Q: What does r²SCAN+rVV10 give for La6SbAs3S2 (space group No. 12)?
A: The C11 is 162 GPa, the C12 is 25.4 GPa, the C13 is 29.8 GPa, the C22 is 127 GPa, the C23 is 66.4 GPa and the C33 is 120 GPa.

Task: estimate the r²SCAN+rVV10 result for C12H9ClN4OS (space group No. 2).
Answer: C45 0.9 GPa, C46 5.1 GPa and C56 -1.0 GPa

Q: What does r2SCAN give for LaScS3 (space group Pnma)?
A: The C44 is 31.1 GPa, the C55 is 42.8 GPa and the C66 is 49.7 GPa.

Task: estimate the r²SCAN+U result for SrCoO3 (space group No. 15) (remark: elastically unstable).
Answer: C11 158 GPa, C12 64.5 GPa, C13 51.4 GPa, C22 174 GPa, C23 40.6 GPa and C33 307 GPa

Q: What does r2SCAN give for Sc3HfZr (space group C2/m)?
A: The C44 is 21.0 GPa, the C55 is 46.1 GPa, the C66 is 40.3 GPa, the C15 is -9.0 GPa, the C25 is 3.6 GPa and the C35 is -0.9 GPa.

Task: estimate the r2SCAN result for Sr2CuAsN (space group P21/m).
Answer: C11 94.9 GPa, C12 44.6 GPa, C13 35.9 GPa, C22 108 GPa, C23 38.1 GPa and C33 100 GPa

Task: estimate the r²SCAN+rVV10 result for C4H4O5N (space group No. 2).
Answer: C24 1.2 GPa, C25 -3.8 GPa, C26 -10.9 GPa, C34 19.1 GPa, C35 8.6 GPa and C36 1.1 GPa

Q: What does r2SCAN give for V2CrIr2CuAl2 (space group No. 115)?
A: The C11 is 362 GPa, the C12 is 85.3 GPa, the C13 is 156 GPa, the C33 is 270 GPa, the C44 is 141 GPa and the C66 is 65.2 GPa.

Task: estimate the r²SCAN+rVV10 result for C18H13NO (space group No. 15).
Answer: C44 2.5 GPa, C55 2.6 GPa, C66 7.0 GPa, C15 -4.2 GPa, C25 0.2 GPa and C35 2.3 GPa

Task: estimate the r²SCAN+rVV10 result for Na2ReCl6 (space group R-3).
Answer: C15 -2.5 GPa

Task: estimate the r²SCAN+rVV10 result for B2S2O9 (space group No. 5).
Answer: C11 190 GPa, C12 35.7 GPa, C13 17.5 GPa, C22 140 GPa, C23 8.4 GPa and C33 35.2 GPa

Q: What does r2SCAN give for Y2Pt2Au (space group P4/mbm)?
A: The C11 is 140 GPa, the C12 is 110 GPa, the C13 is 92.9 GPa, the C33 is 155 GPa, the C44 is 45.3 GPa and the C66 is 44.2 GPa.

Task: estimate the r²SCAN+rVV10 result for Tl2SnAs2S6 (space group No. 147).
Answer: C15 2.1 GPa

Q: What does r2SCAN give for RhF3 (space group No. 227)?
A: The C11 is 85.8 GPa, the C12 is 31.9 GPa and the C44 is 34.9 GPa.

Task: estimate the r2SCAN result for ZnAuF6 (space group No. 14).
Answer: C46 1.5 GPa

Task: estimate the r²SCAN+rVV10 result for Pr3TiSb5 (space group No. 193).
Answer: C11 120 GPa, C12 51.1 GPa, C13 36.8 GPa, C33 129 GPa and C44 34.2 GPa

Task: estimate the r2SCAN result for Mg3Ir4Sn (space group No. 47).
Answer: C44 71.3 GPa, C55 116 GPa and C66 112 GPa

Task: estimate the r2SCAN result for La2Pd2Au3 (space group No. 12).
Answer: C46 -3.9 GPa

Q: What does r2SCAN give for LaY3O6 (space group No. 206)?
A: The C11 is 206 GPa, the C12 is 111 GPa and the C44 is 68.0 GPa.

Q: What does r2SCAN give for TbCoGa (space group No. 62)?
A: The C44 is 64.4 GPa, the C55 is 38.5 GPa and the C66 is 26.3 GPa.

Task: estimate the r2SCAN result for ordered CuGa0.5Al0.5SeS (space group No. 5).
Answer: C11 134 GPa, C12 64.9 GPa, C13 36.1 GPa, C22 109 GPa, C23 63.7 GPa and C33 133 GPa

Task: estimate the r2SCAN result for YAgSeS (space group No. 4).
Answer: C11 91.1 GPa, C12 47.0 GPa, C13 46.7 GPa, C22 102 GPa, C23 51.6 GPa and C33 100 GPa

Q: What does r2SCAN give for BaTa4O11 (space group No. 182) (remark: elastically unstable)?
A: The C11 is 177 GPa, the C12 is 226 GPa, the C13 is 123 GPa, the C33 is 415 GPa and the C44 is 99.5 GPa.

Task: estimate the r2SCAN result for Sr2PtAuP2 (space group No. 187).
Answer: C11 172 GPa, C12 85.8 GPa, C13 36.1 GPa, C33 110 GPa and C44 34.3 GPa

Q: What does r2SCAN give for Zn7Al5 (space group No. 12)?
A: The C11 is 130 GPa, the C12 is 50.1 GPa, the C13 is 58.2 GPa, the C22 is 131 GPa, the C23 is 69.8 GPa and the C33 is 87.8 GPa.

Q: What does r2SCAN give for Sr2Ti2As2OF2 (space group I4/mmm)?
A: The C11 is 171 GPa, the C12 is 82.1 GPa, the C13 is 42.9 GPa, the C33 is 97.4 GPa, the C44 is 46.2 GPa and the C66 is 66.9 GPa.

Q: What does r2SCAN give for La2Pt2Ag (space group No. 127)?
A: The C11 is 102 GPa, the C12 is 79.3 GPa, the C13 is 68.9 GPa, the C33 is 134 GPa, the C44 is 29.0 GPa and the C66 is 29.0 GPa.

Q: What does r2SCAN give for La4Ga2Si5 (space group P2/m)?
A: The C11 is 129 GPa, the C12 is 59.4 GPa, the C13 is 26.9 GPa, the C22 is 139 GPa, the C23 is 51.8 GPa and the C33 is 132 GPa.

Task: estimate the r2SCAN result for CaLaAl3O7 (space group No. 35).
Answer: C44 47.2 GPa, C55 45.2 GPa and C66 59.1 GPa

Task: estimate the r²SCAN+rVV10 result for C10H8Cl2CuN2 (space group No. 2).
Answer: C44 7.0 GPa, C55 8.4 GPa, C66 5.1 GPa, C14 0.0 GPa, C15 -1.6 GPa and C16 1.6 GPa

Task: estimate the r²SCAN+rVV10 result for C16H26Co2O4P2 (space group No. 2).
Answer: C24 0.9 GPa, C25 -0.8 GPa, C26 0.6 GPa, C34 1.1 GPa, C35 -3.0 GPa and C36 -0.8 GPa

Q: What does r2SCAN give for ZnRhF7 (space group No. 74)?
A: The C44 is 15.4 GPa, the C55 is 15.3 GPa and the C66 is 24.7 GPa.